We ran r2SCAN+D3(BJ)-ATM on the (111) face of Sn2Sc6N [Fm-3m] (film 5.1 angstroms in thickness) and found that its surface formation energy is 1.34 J/m².
We ran r2SCAN meta-GGA on the (110) surface of ZnBeO2 [Pna21] and found that its surface formation energy is 1.33 J/m².